Crystal & Space group & Method & Real permittivity ε′ at 633 nm & Absorptive part ε$_{2}$ of the complex permittivity for 633 nm light \\
\hline
MnTi$_{6}$Se$_{2}$ & P$\bar{6}$2m & DFT-r2SCAN & -3.3 & 26 \\
Nb3Se3S & P63/m & DFT-r2SCAN & 11 & 14 \\
SnCuPtNi & Pmmm & DFT-r2SCAN & -2.8 & 22 \\
Ni$_{2}$VNb & P4/mmm & DFT-r2SCAN & -7.6 & 20 \\
MnCrVNb & F$\bar{4}$3m & DFT-r2SCAN & 7.3 & 29 \\
ordered BaIn$_{0.5}$Ga$_{1.5}$ & Cm & DFT-r2SCAN & 5.6 & 31 \\
Li4Pd2TlGe & P-4m2 & DFT-r2SCAN & -12 & 3.8 \\
IrY$_{5}$S$_{4}$ & I4/mmm & DFT-r2SCAN & -1.5 & 5.1 \\
CuPt$_{6}$Mg$_{5}$ & Immm & DFT-r2SCAN & -8.0 & 19 \\
Al$_{7}$Mg$_{2}$La$_{3}$ & R$\bar{3}$m & DFT-r2SCAN & -2.8 & 31 \\
Sc$_{3}$Ge$_{5}$ & Fdd2 & DFT-r2SCAN & 2.8 & 25 \\
Sn$_{2}$Au & R$\bar{3}$m & DFT-r2SCAN & -28 & 22 \\